Calculated properties

- orthorhombic NiPt in Amm2, uniaxial [001] strain of +1%, laterally clamped: GGA-PBEsol net magnetic moment μ 0.6 μB/atom [experimental value: unstrained NiPt (disordered, Fm-3m): saturation moment per atom = 0.25 μB (disordered, vibrating sample magnetometer)]
- orthorhombic TiTa2B4 in Immm: r²SCAN Fermi-level DOS projected onto Ti 3d orbitals (per eV per Ti atom) 0.35, Fermi-level DOS projected onto Ta 5d orbitals (per eV per Ta atom) 0.32, Fermi-level DOS projected onto B 2p orbitals (per eV per B atom) 0.050
- triclinic C20H30N4O10 in P-1: r²SCAN+rVV10 formation energy from the elements -0.5 eV atom⁻¹
- tetragonal MnRhGa2 in P4/mmm: r²SCAN average Bader volume of Mn 11.4 Å3, average Bader volume of Rh 17.7 Å3, average Bader volume of Ga 13.3 Å3
- FeCuSbAsS6 in R3: r²SCAN net magnetic moment μ 0.1 μB/atom
- C15H13ClN2OS in P-1: r²SCAN+rVV10 principal component of the electric field gradient at the oxygen site 16.2 ×10²¹ V/m², asymmetry parameter of the electric field gradient at O 0.41, O quadrupolar coupling magnitude 10.0 MHz, max. NQR freq. (O) 2.91 MHz, principal component of the electric field gradient at the sulfur site 20.0 ×10²¹ V/m², asymmetry parameter of the electric field gradient at S 0.67
- tetragonal CoNiZn2 in I4/mmm: r²SCAN (remark: metallic, and in good metals electrons carry most of the heat) Pugh's ratio B/G 2.58, v_l 5.18 km s⁻¹, transverse wave speed c_T 2.62 km s⁻¹, average sound velocity 2.94 km s⁻¹, Debye temp. 383 K, minimum lattice thermal conductivity κ_min 1.1 W/(m·K)
- triclinic C13H10Ag3As2NO5 in P-1: r²SCAN+rVV10 shifted to the HSE06 gap refractive index in the long-wavelength limit 1.86, ε_∞ 3.44, refractive index at a wavelength of 589 nm 1.90, long-wavelength Δn 0.115, 589 nm birefringence 0.125, Abbe number 25
- hexagonal YNi2Cu3 in P6/mmm: r²SCAN plasma energy ħω_p along a 4.0 eV, plasma energy along the c axis 4.4 eV
- monolayer SnS2 on CoSi2(111): r²SCAN+rVV10 with HSE06 band edges (remark: this method failed a lab check: a barrier's change between two contacts, against spectra) n-type SBH 0.014 eV, p-type SBH 2.45 eV
- RaCuSi2O6 in I4/mmm: HSE largest sphere-integrated Cu moment magnitude 0.74 μB
- ErPt2 on H-terminated diamond(111): r²SCAN with HSE06 band edges (remark: this method failed its lab check; 4f levels left out) n-type SBH 4.13 eV, p-type SBH 1.17 eV